First-principles data

Q: What does r2SCAN give for AcAgOSe in P4/nmm, no. 129 (+1% biaxial strain parallel to (110))?
A: The calculated direct band gap is 1.444 eV.

Task: estimate the PBEsol result for MgCu2GeTe3Se in Cm, no. 8 (remark: doubtful: the gap is so narrow that the bands may be crossed or inverted).
Answer: calculated bandgap 0.1 eV